We ran r2SCAN+rVV10 on the potassium thallium chloride KTlCl4 [I41/a] and found that its averaged K self-IFC is 32 N/m, its averaged Tl self-IFC is 162 N/m and its averaged Cl self-IFC is 63 N/m. We ran r2SCAN meta-GGA on the yttrium ruthenium silicide YRuSi [Pnma] and found that its electron-phonon coupling strength is 0.56, its share of the total EPC constant due to the three lowest-frequency phonon branches is 17 %, its superconducting transition temperature is 2.2 K, its anisotropic superconducting transition temperature is 2.4 K, its McMillan T_c is 2.5 K and its Allen-Dynes superconducting critical temperature is 2.6 K. When Pm on Ga's site in Ga7AlP8 [F-43m] (site 24g at 0.0 0.25 0.25, in the growth that favours it most) is calculated with r2SCAN with HSE06 band edges (remark: further charges may be stable), the formation energy (charge 0, Fermi level at VBM) is 2.71 eV and the formation energy (charge -1, Fermi level at VBM) is 5.18 eV. When the lead vanadium oxide PbV2O7 [P63/m] is calculated with r2SCAN+U, the shear modulus is 21 GPa and the elastic modulus is 50 GPa.